First-principles data

| compound | symmetry | functional | remark | result |
|---|---|---|---|---|
| Sc5Cr | Cmmm | PET-OMat-S (machine-learned potential) | not the ground state | unit cell volume (Z = 2) 270.5 Å³ |
| RbInS2 | C2/c | BLYP | - | unit cell volume 2122 Å³; number of atoms in the cell 64 |
| MgP2 | Pna21 | DFT-PBEsol | - | unit cell volume 274.6 Å³; number of atoms in the cell 12; volume per atom 22.89 Å³ |
| BaO9Si4 | Pbcm | DFT-r2SCAN | - | unit cell volume (56 atoms) 829.4 Å³; volume per atom 14.81 Å³ |
| CrPS2Se2 | C2/m | r²SCAN+rVV10 | - | unit cell volume (24 atoms) 525.1 Å³ |
| MgS2Se2Zn3 | R3m | HSEsol | - | unit cell volume (hexagonal axes) 418.6 Å³; number of formula units Z 3 |
| InPd2 | P-1 | SevenNet-0 (machine-learned potential) | - | unit cell volume 102.8 Å³; number of formula units Z 2 |
| N2S6Ti | Fdd2 | DFT-PBEsol | - | unit cell volume (Z = 8) 2118 Å³ |
| Cu3LaMg2Ni6 | P63/mmc | DFT-PBE | - | unit cell volume (24 atoms) 338.9 Å³; volume per atom 14.12 Å³ |
| CaPd5 | F-43m | PET-OMat-S (machine-learned potential) | - | unit cell volume 424.5 Å³; number of formula units Z 4 |
| B2Be2Ta | I4/mmm | DFT-r2SCAN | - | unit cell volume 85.90 Å³; number of atoms in the cell 10 |
| B2BaIr2 | Fddd | DFT-r2SCAN | - | unit cell volume 644.1 Å³; number of atoms in the cell 40 |
| monoclinic HfO2 | P21/c | PET-MAD-S 1.6 (machine-learned potential) | - | unit cell volume 138.8 Å³; number of atoms in the cell 12 |
| NbS | P-6m2 | DFT-r2SCAN | - | unit cell volume 31.26 Å³; number of formula units Z 1 |
| Li4Sc3Te8Y | C2/m | DFT-PBEsol | - | unit cell volume 811.4 Å³; number of atoms in the cell 32 |
| K2S5Sn2 | C2/c | r²SCAN+rVV10 | - | unit cell volume (Z = 4) 939.6 Å³; volume per atom 26.10 Å³ |